* SnAu2Y2 (P4_2/mnm): r²SCAN+rVV10 magnetic moment 0.00 μB/formula unit
* WBa2S5 (I4/mcm): r2SCAN meta-GGA net magnetisation 0.00 μB per formula unit
* SnCu5Sb3 (Imm2): r²SCAN+rVV10 total spin moment 0.00 μB per formula unit
* HfTeSe4 (P2/m): HSE06+D3 net moment per formula unit 0.00 μB